DFT results

DyPtGa intermetallic in Pnma, orthorhombic
functional: r²SCAN
remark: 4f moments left out
total magnetic moment: 0.00 μB per formula unit

Dy3ZrNi4B16 in I-4m2
functional: r²SCAN
remark: 4f moments left out
magnetic moment: 0.00 μB per formula unit

BiNb2S4 (bismuth niobium sulfide) in C2, monoclinic
functional: r2SCAN+rVV10
magnetic moment per formula unit: 0.00 μB

VPtGa intermetallic in P-62m, hexagonal
functional: BEEF-vdW
remark: another spin order may be lower
magnetic moment: 0.67 μB/formula unit

V9Cr3Ni4 intermetallic in P-42m, tetragonal
functional: r²SCAN
total magnetic moment: 0.22 μB per formula unit

AuSn3Sb6 (gold tin antimonide) in R-3m, rhombohedral
functional: PBEsol
magnetic moment per formula unit: 0.00 μB

V6Ge2Si in P-62m
functional: r²SCAN
net moment: 2.14 μB/formula unit

Mn5Pd6Ge in C2/m
functional: r²SCAN
magnetic moment per formula unit: 4.21 μB